Li2 Na2 P2 Sr1 (R-3m, rhombohedral); r²SCAN; conventional cell volume (hexagonal axes, 21 atoms): 438.0 Å³; volume per atom: 20.86 Å³
Ag1 Bi1 O4 Pt2 (I4/mmm, tetragonal); GGA-PBE; conventional cell volume (Z = 2): 232.9 Å³
Co6 Ge6 Mg1 (P6/mmm, hexagonal); r²SCAN; conventional cell volume (13 atoms): 166.1 Å³; volume per atom: 12.78 Å³
Ge1 K2 Se1 Te1 (P2_1/m, monoclinic); HSE06; conventional cell volume: 368.4 Å³; number of atoms in the cell: 10